alpha-Al2O3 (R-3c), N_O by HSE06 (remark: N_O(+4) may not be converged) -> net spin moment (charge +4) 1 μB
tetragonal rutile SnO2, Sb_Sn-V_Sn complex by HSE06 (remark: Sb_Sn–v_Sn can rearrange into a lower defect) -> net spin moment (charge -2) 1 μB, net spin moment (charge -3) 0 μB
zinc-blende GaSb (F-43m), Si on Sb's site next to a vacancy of Sb by HSE06 (remark: Si_Sb–v_Sb(-2) can rearrange into a lower defect; the host may rearrange around Si_Sb–v_Sb(-2); Si_Sb–v_Sb can rearrange into a lower defect) -> net spin moment (charge -2) 0 μB
monoclinic Ga2O3, N_O-Li_i complex by HSE06 -> net spin moment (charge +2) 0 μB, net spin moment (charge +1) 1 μB, net spin moment (charge 0) 0 μB
alpha-CaF2, V_Ca-V_F complex by HSE06 -> net spin moment (charge 0) 1 μB, net spin moment (charge -1) 0 μB, net spin moment (charge -2) 1 μB
hexagonal La2O3 (P-3m1), Hf on La's site next to Sr on La's site by HSE06 -> net spin moment (charge +1) 1 μB, net spin moment (charge 0) 0 μB, net spin moment (charge -1) 1 μB, net spin moment (charge -2) 0 μB
cubic diamond (C), B_C-O_C complex by HSE06 -> net spin moment (charge +1) 0 μB, net spin moment (charge 0) 1 μB, net spin moment (charge -2) 1 μB
Ga1 In1 O4 Zn1 (P2/m), Li_Zn-F_i complex, ordered alloy phase by HSE06 (remark: Li_Zn–F_i(+2) can rearrange into a lower defect; Li_Zn–F_i can rearrange into a lower defect) -> net spin moment (charge +2) 4 μB
diamond-cubic Ge, P_Ge-H_i complex by HSE06 -> net spin moment (charge 0) 0 μB
wurtzite GaN (P63mc), B_Ga-O_N complex by HSE06 -> net spin moment (charge +1) 0 μB
monoclinic HfO2 (P21/c), Zr on Hf's site next to interstitial Cu by HSE06 -> net spin moment (charge +3) 0 μB, net spin moment (charge +2) 1 μB, net spin moment (charge +1) 0 μB, net spin moment (charge -1) 0 μB
cuprite Cu2O, Mg_Cu-N_O complex by HSE06 (remark: Mg_Cu–N_O(0) has rearranged away from the named sites) -> net spin moment (charge 0) 0 μB
N2 O1 Si2 (Cmc21), F_O by HSE06 -> net spin moment (charge +1) 0 μB, net spin moment (charge -1) 0 μB
diamond cubic Si (Fd-3m), S_Si-Sb_Si complex by HSE06 -> net spin moment (charge +1) 0 μB, net spin moment (charge 0) 1 μB
alpha-quartz SiO2 (P3221), N on O's site next to interstitial Li by HSE06 (remark: the host may rearrange around N_O–Li_i(-2); some electrons of N_O–Li_i(-2) may be the host's own) -> net spin moment (charge -2) 0 μB
β-Si3N4, Ge_Si-P_Si complex by HSE06 (remark: Ge_Si–P_Si(-3) has rearranged away from the named sites; some electrons of Ge_Si–P_Si(-3) may be the host's own) -> net spin moment (charge -3) 0 μB
wurtzite ZnO (P63mc), F_O-S_O complex by HSE06 -> net spin moment (charge +1) 0 μB
monoclinic ZrO2, Hf_Zr-Si_Zr complex by HSE06 -> net spin moment (charge +1) 1 μB, net spin moment (charge 0) 0 μB, net spin moment (charge -1) 1 μB
h-BN (P63/mmc), V_N by HSE06 -> net spin moment (charge +1) 0 μB, net spin moment (charge 0) 1 μB, net spin moment (charge -1) 0 μB
rocksalt MgO, V_Mg-H_i complex by HSE06 -> net spin moment (charge +1) 2 μB, net spin moment (charge 0) 1 μB, net spin moment (charge -1) 0 μB, net spin moment (charge -3) 0 μB
Hf1 O4 Zr1 (Pc), Mg_Hf-W_Hf complex, ordered alloy phase by HSE06 (remark: some electrons of Mg_Hf–W_Hf(-6) may be the host's own; Mg_Hf–W_Hf(-6) may not be converged) -> net spin moment (charge -6) 0 μB
zincblende AlAs, Be_Al-V_Al complex by HSE06 (remark: Be_Al–v_Al can rearrange into a lower defect; another spin is within 0.1 eV) -> net spin moment (charge -2) 2 μB
zircon (ZrSiO4), P_Si by HSE06 (remark: some electrons of P_Si(-3) may be the host's own) -> net spin moment (charge -3) 0 μB
tetragonal SrTiO3 (I4/mcm), V_Sr by HSE06 (remark: sensitive to the host's soft mode; the perfect host can distort, which the reference lacks; the host may rearrange around v_Sr(0)) -> net spin moment (charge 0) 0 μB